Crystal  Space group  Method  Result
S1 Sb1  P-3m1  r2SCAN+D3(BJ)  unit cell volume (Z = 6) 306.7 Å³
Cd4 S3 Te3 Zn2  Cm  r2SCAN meta-GGA  cell volume 666.5 Å³; number of atoms in the cell 24; volume per atom 27.77 Å³
HfNbC2  P4/mmm  DFT (PBE)  unit cell volume 46.95 Å³; number of atoms in the cell 4
Si1 Ti1  Cmcm  r2SCAN meta-GGA  volume of the conventional unit cell (Z = 4) 118.0 Å³